DFT results

formula & symmetry & theory & result \\
\hline
NbTa3As4O4 & P1, No. 1 & HSE03 & unit cell volume 186.3 Å³; number of formula units Z 1; volume per atom 15.53 Å³ \\
La2Se3 & R-3c & PBEsol & unit cell volume (hexagonal axes, 30 atoms) 970.1 Å³ \\
AlInBP3 & Pmn21, No. 31 & r2SCAN+D3(BJ)-ATM & unit cell volume (12 atoms) 222.3 Å³ \\
V2TaO6N & Pa-3, No. 205 & r2SCAN & unit cell volume (Z = 4) 667.2 Å³ \\
Pt2I3Br2Cl & P1, No. 1 & r2SCAN & unit cell volume 508.3 Å³; number of atoms in the cell 16 \\
Nb2O3F3 & Cmm2 & HSE06 & unit cell volume (32 atoms) 489.9 Å³ \\
Al5PtZn & P4/mmm, No. 123 & PBEsol & unit cell volume 116.1 Å³; number of atoms in the cell 7; volume per atom 16.58 Å³ \\
4H hexagonal elemental silver & - & GFN1-xTB (tight binding) & unit cell volume 75.71 Å³; number of atoms in the cell 4; volume per atom 18.93 Å³ \\
GeSc2S2Te2 & Imm2, No. 44 & PBEsol & unit cell volume 336.0 Å³; number of formula units Z 2 \\
TlNa3Cl4 & Pm-3m, No. 221 & r2SCAN+rVV10 & unit cell volume (Z = 1) 205.2 Å³ \\
Ga4Ni8TaZrSc2 & Imm2, No. 44 & HSE06 & unit cell volume (32 atoms) 450.3 Å³ \\
BiSbSe2Te & R-3m & rev-vdW-DF2 & unit cell volume (hexagonal axes) 896.4 Å³; number of formula units Z 6 \\
Be7HgS5Se3 & P3m1, No. 156 & r2SCAN+rVV10 & unit cell volume (16 atoms) 265.5 Å³; volume per atom 16.60 Å³ \\
Mg4TeS3 & Pm-3m, No. 221 & PET-OMAD-S (machine-learned potential) & unit cell volume 157.6 Å³; number of atoms in the cell 8 \\
Co2NiIn3 & P-3m1 & PET-OMat-S (machine-learned potential) & unit cell volume (6 atoms) 92.52 Å³; volume per atom 15.42 Å³ \\
CrMg2PuH8 & P-3m1, No. 164 & r2SCAN & unit cell volume (12 atoms) 108.5 Å³ \\